Calculated properties

Crystal  Space group  Case  Method  Remark  Result  experiment
GeIn2S4  Pnma  nitrogen replacing sulfur (N_S), site 4c at 0.09 0.25 0.45  r2SCAN with HSE06 band edges  -  unpaired electron number in the q = +1 state 0.00; unpaired electron number in the q = 0 state 1; unpaired electron number in the q = -1 state 0.00  -
Zr5TiSn2  I4/mmm  +3% shear strain between [001] and [110]  PET-OMat-S (machine-learned potential)  -  frequency of the lowest Γ-point optical mode (negative values denote imaginary frequencies) 57.79 1/cm  -
I4Na2Pb  Cmmm  lead-site vacancy (V_Pb), in the growth that favours it most  r2SCAN+rVV10 with HSE06 band edges  -  E_f(q = +2, EF = E_VBM) 3.26 eV; E_f(q = +1, EF = E_VBM) 3.26 eV; E_f(q = -1, EF = E_VBM) 3.87 eV; E_f(q = -2, EF = E_VBM) 5.21 eV  -
(10-1)-oriented CCaO3 surface  P-1  outermost layer 2 O, subsurface C, from the bulk band edges  r2SCAN  -  surface ionization potential 6.69 eV  -
Cr2K2O7  C2/c  -  r2SCAN  -  formation energy relative to the convex hull 0.0 meV/atom; cohesive energy Ec 4.63 eV/atom; volumetric mass density 2.75 g cm⁻³  Cr2K2O7 (P-1): cohesive energy 4777.4 kJ/mol (enthalpy of atomisation at 298 K); Cr2K2O7 (α, triclinic, P-1): density 2.676 g/cm³
Ca2F6Sr  P-31m  -  r2SCAN+D3(BJ)  -  E_form -4.15 eV/atom  -
CN2Zn  I-42d  silicon replacing nitrogen (Si_N), in equilibrium with the phases into which the crystal would decompose  r2SCAN with HSE06 band edges  further charges may be stable  formation energy ΔEf with the Fermi level at the center of the bandgap 6.65 eV  -
GaNiSe2  I-42d  double counting: fixed, bands: pbesol, kelvin: 600  PBEsol+DMFT at 600 K with a fixed double counting  -  share of the density of states projected onto magnetic ions at the poorer gap edge in dynamical mean-field theory (0 if there is no gap or a wide band sets it) 53 %  -
Bi2Cs2PaS6  C2/m  -  r2SCAN+rVV10  -  net magnetization 0.09 μ_B/atom  -
CaYFe4Si4  P4/mmm  -  PBEsol  -  E_form -0.62 eV/atom  -
Ir2La6NiRh  R3  -  r2SCAN  -  electric field gradient Vzz at Ni -3.22 ×10²¹ V/m²; (Vxx − Vyy)/Vzz at the Ni site 0.00; modulus of the nickel nuclear quadrupole coupling e²Qq/h 12.6 MHz; highest zero-field quadrupole resonance frequency of the Ni nuclei 6.31 MHz; electric field gradient Vzz at Rh -6.03 ×10²¹ V/m²; (Vxx − Vyy)/Vzz at the Rh site 0.00  -
AuGeSb  C2  -  r2SCAN+rVV10  -  absorptive part of the interband relative permittivity at 0.5 eV 11; absorptive part of the interband relative permittivity at 0.75 eV 16; absorptive part of the interband relative permittivity at 1 eV 16; absorptive part of the interband relative permittivity at 1.25 eV 15; absorptive part of the interband relative permittivity at 1.5 eV 17; absorptive part of the interband relative permittivity at 2 eV 39  -
NbW4  C2/m  -  RPBE  +2.69 eV and +2.51 eV on other faces  ΔE_C* − ΔE_O* (RPBE) 2.40 eV  -
tetragonal spinel CoMn2O4  -  -  r2SCAN+U  -  Pugh's ratio B/G 2.59; longitudinal sound velocity vL 6.80 km/s; transverse acoustic velocity 3.43 km/s; average elastic wave velocity vm 3.85 km/s; θD 517 K; κ_min 1.5 W/mK  -
LaNi4P12  Im-3  -  r2SCAN  -  La 5d orbital occupancy per atom 2.2; occupied La 5d band center relative to the Fermi level -5.55 eV; La 4f orbital occupancy per atom 0.3; occupied La 4f band center relative to the Fermi level -2.51 eV; Ni 3d orbital occupancy per atom 8.8; occupied Ni 3d band center relative to the Fermi level -3.23 eV  -
α-NaFeO2  R-3m  -  HSE06  -  calculated smallest direct gap 3.04 eV  -
AgF6Si  P-1  -  MACE-MPA-0 (machine-learned potential)  -  frequency of the lowest Γ-point optical mode (negative values denote imaginary frequencies) 76.98 1/cm  -
CsLaO8Te3  P-1  -  r2SCAN  -  average volume per atom 18.5 Å3/atom  -
CaGa9Y2  P4/mmm  -  r2SCAN  -  mean Bader charge on calcium atoms 1.24 e; mean Bader charge on yttrium atoms 1.49 e; mean Bader charge on gallium atoms -0.47 e  -
(101)-oriented BaFe2Se4 surface  I4/m  12.9 Å film  vdW-DF-cx  not the ground state; doubtful  E_vac − EF 4.69 eV  -
NaAgC5O5·2H2O  Pbcm  -  r2SCAN+rVV10  -  formation energy relative to the convex hull 208 meV/atom; cohesive energy Ec 4.90 eV/atom; volumetric mass density 2.72 g cm⁻³  -
F5O7V4  P1  -  r2SCAN+U  -  highest spin moment in any atom-centred sphere 0.63 μ_B  -
Bi2Sb4Se3Te6  P3m1  -  r2SCAN+D3(BJ)  -  lattice parameter a 4.236 Å; cell parameter along the c axis 30.27 Å  -
Al9HfLi2  P4/mmm  -  r2SCAN  -  free-carrier plasma energy without interband screening 5.59 eV; minimum unscreened ħω_p over polarizations 4.58 eV; lowest bulk plasmon energy 15.58 eV; plasmonic FOM (−Re ε/Im ε) at 633 nm 0.31; αs (opaque sample) 30 %; visible light transmittance of a 10 nm film 10 %  -
CsSe2Y  P63/mmc  -  r2SCAN+rVV10 shifted to the HSE06 gap  -  long-wavelength index of refraction 2.26; high-frequency dielectric constant 5.12; RI at 589 nm 2.40; optical anisotropy Δn in the long-wavelength limit 0.055; birefringence at 589 nm 0.076; Abbe value 12  -
Zr5CuSb3  P63/mcm  -  r2SCAN  -  resistivity–mean free path product along the worst axis 41.6 ×10⁻¹⁶ Ω m²  -
GeN3Ta  Pnma  -  r2SCAN  -  E_form -0.69 eV/atom  -
(001)-oriented alpha-C2Y surface  -  outermost layer C, subsurface Y  r2SCAN  -  surface energy γ 1.16 J m-2  -
CGe5  P21  +1.5% uniaxial strain along [010]  PBEsol  -  density of electronic states g(E) within roughly 0.4 eV on either side of the Fermi level 0.327 states/eV per atom  -
C11H20N2S3  P1  -  r2SCAN+D3(BJ)  -  calculated direct band gap 2.581 eV  -
Ag7Cu  R-3m  -3% biaxial strain in the (0001) plane, other dimensions held  r2SCAN  -  density of electronic states g(E) within roughly 0.2 eV on either side of the Fermi level 0.246 states/eV per atom; direction-averaged in-plane stress σip (positive for tension) -9.181 GPa  -
FeOCl  Pmmn  -  r2SCAN+U+rVV10 shifted to the HSE06 gap  -  refractive index at 589 nm for light polarized along a 2.30; real part of the refractive index for E ∥ b at 589 nm 2.24; refractive index along the c axis at 589 nm 2.15  -